{"formula": "orthorhombic Mn3VO4", "sg": "#65", "case": "start: HSE06", "xc": "G0W0@HSE06", "bandgap from single-shot GW on top of HSE06 [eV]": 2.43, "G0W0/HSE06 lowest spin-allowed direct bandgap [eV]": 2.59, "CBM spin splitting ΔE_CBM (G₀W₀/HSE06) [eV]": 0.00, "splitting between majority- and minority-spin valence band edges in HSE06-based G0W0 [eV]": 0.00}